Calculated properties

r2SCAN gives PbPu(AsO4)2 in C2/m, No. 12 an effective density of states in the valence band at 300 K of 4.2e+20 per cm³, an energy offset ΔE to the next same-spin valence band of 0.00 eV and a depth of the opposite-spin valence-band top below the VBM of 0.77 eV.
r²SCAN+U+rVV10 gives MoF5 in C2/m, No. 12 an effective density of states in the valence band at 300 K of 1.5e+21 per cm³, an energy offset ΔE to the next same-spin valence band of 0.05 eV and a depth of the opposite-spin valence-band top below the VBM of 0.08 eV.
r²SCAN+rVV10 gives RbCeSeS in R3m, No. 160 an effective density of states in the valence band at 300 K of 2.6e+21 per cm³, an energy offset ΔE to the next same-spin valence band of 1.83 eV and a depth of the opposite-spin valence-band top below the VBM of 1.73 eV.
r²SCAN+U predicts that Na2TlMnF8 in C2/m, No. 12 has an effective density of states in the valence band at 300 K of 1.2e+21 per cm³, an energy offset ΔE to the next same-spin valence band of 1.22 eV and a depth of the opposite-spin valence-band top below the VBM of 1.62 eV.
r²SCAN+U predicts that Mn2O3F in Cmcm, No. 63 has an effective density of states in the valence band at 300 K of 3e+20 per cm³, an energy offset ΔE to the next same-spin valence band of 0.00 eV and a depth of the opposite-spin valence-band top below the VBM of 0.31 eV.
r2SCAN gives Na2CuZnF6 in P21/c, No. 14 an effective density of states in the valence band at 300 K of 1.1e+20 per cm³, an energy offset ΔE to the next same-spin valence band of 0.00 eV and a depth of the opposite-spin valence-band top below the VBM of 0.67 eV.
r²SCAN+rVV10 gives ZnNb4Te8 in F-43m, No. 216 an effective density of states in the valence band at 300 K of 2.6e+19 per cm³, an energy offset ΔE to the next same-spin valence band of 0.00 eV and a depth of the opposite-spin valence-band top below the VBM of 0.01 eV.
r²SCAN+U predicts that KMo3O6(PO4)2 in P21/m, No. 11 has an effective density of states in the valence band at 300 K of 5.3e+20 per cm³, an energy offset ΔE to the next same-spin valence band of 0.00 eV and a depth of the opposite-spin valence-band top below the VBM of 1.14 eV.
r²SCAN+U gives Na4LiVCl8 in Cmmm, No. 65 an effective density of states in the valence band at 300 K of 6.1e+20 per cm³, an energy offset ΔE to the next same-spin valence band of 0.00 eV and a depth of the opposite-spin valence-band top below the VBM of 0.82 eV.
r²SCAN+U gives Ca2CrO4 in Pna21, No. 33 an effective density of states in the valence band at 300 K of 6.6e+20 per cm³, an energy offset ΔE to the next same-spin valence band of 0.00 eV and a depth of the opposite-spin valence-band top below the VBM of 0.26 eV.
r2SCAN predicts that Ba2CuF6 in Cmce, No. 64 has an effective density of states in the valence band at 300 K of 6.5e+20 per cm³, an energy offset ΔE to the next same-spin valence band of 0.27 eV and a depth of the opposite-spin valence-band top below the VBM of 0.38 eV.
r²SCAN+U+rVV10 predicts that Ni(NH3)4(NO2)2 in C2/m has an effective density of states in the valence band at 300 K of 3e+20 per cm³, an energy offset ΔE to the next same-spin valence band of 0.08 eV and a depth of the opposite-spin valence-band top below the VBM of 1.08 eV.
r²SCAN+rVV10 gives C12H16N4NiO4S in C2/c, No. 15 an effective density of states in the valence band at 300 K of 3.1e+20 per cm³, an energy offset ΔE to the next same-spin valence band of 0.00 eV and a depth of the opposite-spin valence-band top below the VBM of 0.33 eV.
r²SCAN+U+rVV10 predicts that TlGeVBr6 in P312, No. 149 has an effective density of states in the valence band at 300 K of 9.8e+19 per cm³, an energy offset ΔE to the next same-spin valence band of 0.43 eV and a depth of the opposite-spin valence-band top below the VBM of 0.22 eV.
r²SCAN+U gives CsCoPO4 in P21/c, No. 14 an effective density of states in the valence band at 300 K of 6e+20 per cm³, an energy offset ΔE to the next same-spin valence band of 0.00 eV and a depth of the opposite-spin valence-band top below the VBM of 0.03 eV.
r²SCAN+U gives Li3MnO4 in Pmn21, No. 31 an effective density of states in the valence band at 300 K of 4e+20 per cm³, an energy offset ΔE to the next same-spin valence band of 0.00 eV and a depth of the opposite-spin valence-band top below the VBM of 1.24 eV.